Compound; Symmetry; System; Method; Remark; Result
rutile MgF2; P42/mnm; Cl on F's site; r2SCAN with HSE06 band edges; -; "Ec − ε(3+/2+) 9.39 eV; ε(2+/+) − Ev 1.11 eV; Ec − ε(2+/+) 8.37 eV; ε(+/0) − Ev 1.62 eV; Ec − ε(+/0) 7.85 eV"
CuAuGa2O4; P-6m2, hexagonal; Si_Ga; r2SCAN with HSE06 band edges; further charges may be stable; Ec − ε(+/0) 0.05 eV
Mg2GeO4; Pnma, orthorhombic; O_i; r2SCAN with HSE06 band edges; -; "Ec − ε(2+/+) 5.35 eV; ε(+/0) − Ev 1.23 eV; Ec − ε(+/0) 4.24 eV; ε(0/2-) − Ev 3.79 eV; Ec − ε(0/2-) 1.68 eV"
Zn3BeO4; Pmn21; Cl on O's site, site 4b at 0.22 0.68 0.6; r2SCAN with HSE06 band edges; further charges may be stable; Ec − ε(+/0) 0.06 eV
Ba2GeO4; P21/c, monoclinic; Va_Ba, site 4e at 0.32 0.66 0.58; HSE06; -; "Ec − ε(2+/0) 5.25 eV; ε(0/2-) − Ev 1.30 eV; Ec − ε(0/2-) 4.52 eV"
La3ONS2; C2/m; Zr on La's site, site 4i at 0.39 0 0.05; r2SCAN with HSE06 band edges; further charges may be stable; Ec − ε(+/0) 0.04 eV
Sr2InNbO6; P21/c; In vacancy; HSE06; -; Ec − ε(3+/+) 3.93 eV
BaIn2Se4; Fddd, orthorhombic; In_Se, site 32h at 0.02 0.09 0.75; r2SCAN+rVV10 with HSE06 band edges; further charges may be stable; "Ec − ε(3+/2+) 2.10 eV; ε(2+/+) − Ev 0.75 eV; Ec − ε(2+/+) 1.92 eV; ε(+/-) − Ev 2.11 eV; Ec − ε(+/-) 0.56 eV"
Y3ScO6; Cmc21, orthorhombic; Y_i; r2SCAN with HSE06 band edges; further charges may be stable; "Ec − ε(3+/2+) 1.48 eV; ε(2+/+) − Ev 4.60 eV; Ec − ε(2+/+) 0.79 eV"
wurtzite ZnO; -; B on Zn's site; r2SCAN with HSE06 band edges; further charges may be stable; Ec − ε(+/0) 0.03 eV
Hf3N4; C2/m, monoclinic; Hf_i; r2SCAN with HSE06 band edges; further charges may be stable; Ec − ε(+/0) 0.00 eV
InNbO4; C2/m, monoclinic; Ti_Nb; r2SCAN with HSE06 band edges; further charges may be stable; Ec − ε(0/-) 3.86 eV